Calculated properties

MACE-MPA-0 (machine-learned potential) gives LaPtAs [I41md] a volume of the conventional unit cell of 277.2 Å³, a number of formula units Z of 4 and a volume per atom of 23.10 Å³. PET-OMAD-S (machine-learned potential) predicts that Cd7S2Se2Te3 [C2/m] has a volume of the conventional unit cell (Z = 2) of 660.9 Å³ and a volume per atom of 23.60 Å³.